Computed values

Zn5SSe2Te2 in I-4m2, (100) surface, 6.1 Å film by HISS+SOC => surface EA 3.28 eV
CePaSe2 in R-3m by r2SCAN meta-GGA => magnetization M 0.08 μB/atom
Sr2ScO3Cl in P4/nmm by HSE06 hybrid DFT => computed band gap 5.48 eV
CuPt-ordered Ga<sub>0.5</sub>Al<sub>0.5</sub>As, hole carriers by r²SCAN + spin-orbit coupling => 300 K Seebeck coefficient when doped to 1e+18 carriers per cubic centimeter 462 μV/K, 300 K Seebeck coefficient when doped to 1e+19 carriers per cubic centimeter 271 μV/K, 300 K Seebeck coefficient when doped to 1e+20 carriers per cubic centimeter 117 μV/K, 300 K Seebeck coefficient when doped to 1e+21 carriers per cubic centimeter 45 μV/K